DFT results

compound & symmetry & method & result \\
\hline
GeVO$_5$P & P$\bar{1}$, No. 2 & r²SCAN+U & elastic stiffness C45 8.7 GPa; elastic stiffness C46 0.6 GPa; elastic stiffness C56 1.7 GPa \\
Y2Pd3Sn5 & Cmc21 & DFT-r2SCAN & 4d-projected electron count per Y site in the occupied bands 2.1; centre of gravity of the occupied Y 4d states with respect to the Fermi energy -2.88 eV; 4d-projected electron count per Pd site in the occupied bands 9.3; centre of gravity of the occupied Pd 4d states with respect to the Fermi energy -4.03 eV; 5s-projected electron count per Sn site in the occupied bands 1.4; centre of gravity of the occupied Sn 5s states with respect to the Fermi energy -7.92 eV \\
NaBVO4 & I-4 & DFT-r2SCAN & magnetic moment per atom 0.14 μB/atom \\
SrSiH6 & R-3m & r²SCAN shifted to the HSE06 gap & n(E ⊥ c) at 589 nm 2.02; c-axis refractive index at 589 nm 2.10 \\